First-principles data

Mg0.1875Zn0.8125O/ZnO, (0001) orientation, at the in-plane lattice constant of Cd0.125Zn0.875O; HSE06 with spin–orbit coupling (remark: this method failed a lab check: barrier for holes); valence band offset ΔEv (positive if lower in ZnO) -0.119 eV
β-Ga2O3/β-Al1.5In0.5O3, (010) orientation, at the in-plane lattice constant of β-Ga2O3; a dielectric-dependent hybrid with spin–orbit coupling (remark: this method failed a lab check: barrier for holes); valence band offset ΔEv (positive if lower in β-Al1.5In0.5O3) 0.225 eV